DFT results

orthorhombic ordered Sr₀.₅Ca₀.₅SnO₃ (No. 31) / r²SCAN / quadrupole coupling size (Ca) 2.18 MHz / highest NQR line (Ca) 0.466 MHz / field gradient Vzz (Sn) 1.26 ×10²¹ V/m² / field gradient's asymmetry (Sn) 0.84
Ba2Sr(BO3)2 (R-3m) / r²SCAN / quadrupole coupling size (Sr) 65.2 MHz / highest NQR line (Sr) 10.9 MHz / field gradient Vzz (B) 2.71 ×10²¹ V/m² / field gradient's asymmetry (B) 0.00 / quadrupole coupling size (B) 2.66 MHz / highest NQR line (B) 1.33 MHz
BaAlBi2 (P4/nmm) / r2SCAN+rVV10 / quadrupole coupling size (Al) 8.35 MHz / highest NQR line (Al) 2.51 MHz
tetragonal In₂Pd₅Mg (No. 139) / r²SCAN / quadrupole coupling size (In) 32.9 MHz / highest NQR line (In) 5.48 MHz